Computed values

At the r²SCAN level, W3Rh3Pt2 [Pmmm] shows an electrons per atom (filled shells, W 5d) of 4.9, a band centre from the Fermi level (filled shells, W 5d) of -3.46 eV, an electrons per atom (filled shells, Rh 4d) of 8.2, a band centre from the Fermi level (filled shells, Rh 4d) of -3.40 eV, an electrons per atom (filled shells, Pt 5d) of 8.8 and a band centre from the Fermi level (filled shells, Pt 5d) of -4.64 eV.
At the r²SCAN level, Sc6PdAs2Se3 [C2/m] shows an electrons per atom (filled shells, Sc 3d) of 1.9, a band centre from the Fermi level (filled shells, Sc 3d) of -2.88 eV, an electrons per atom (filled shells, Pd 4d) of 9.3, a band centre from the Fermi level (filled shells, Pd 4d) of -3.65 eV, an electrons per atom (filled shells, As 4s) of 1.6 and a band centre from the Fermi level (filled shells, As 4s) of -11.52 eV.
At the r²SCAN level, ZrCo2Ge2 [I4/mmm] shows an electrons per atom (filled shells, Zr 4d) of 3.0, a band centre from the Fermi level (filled shells, Zr 4d) of -2.49 eV, an electrons per atom (filled shells, Co 3d) of 8.0, a band centre from the Fermi level (filled shells, Co 3d) of -1.97 eV, an electrons per atom (filled shells, Ge 4s) of 1.3 and a band centre from the Fermi level (filled shells, Ge 4s) of -9.81 eV.
At the r²SCAN level, TaNi15Ge4 [P4/mmm] shows an electrons per atom (filled shells, Ta 5d) of 4.1, a band centre from the Fermi level (filled shells, Ta 5d) of -3.97 eV, an electrons per atom (filled shells, Ni 3d) of 8.9, a band centre from the Fermi level (filled shells, Ni 3d) of -2.22 eV, an electrons per atom (filled shells, Ge 4s) of 1.5 and a band centre from the Fermi level (filled shells, Ge 4s) of -9.98 eV.